Crystal & Symmetry & Theory & Bulk elastic modulus [GPa] \\
\hline
Sr2AgZn4Ga3 & P-4m2 & r2SCAN & 60 \\
Cs3Al2F9 & P63/mmc & r2SCAN & 26 \\
W$_{4}$NbSc & F$\bar{4}$3m & r2SCAN & 225 \\
NbTaTi$_{3}$ & C2/m & r2SCAN & 130 \\
SnRh$_{2}$Ba$_{2}$ & Immm & r2SCAN & 46 \\
Bi2SnS4 & Pnma & r2SCAN & 21 \\
CuPd$_{2}$V & P4/mmm & PBEsol & 200 \\
Pt$_{6}$La$_{2}$SiB & I4mm & r2SCAN & 162 \\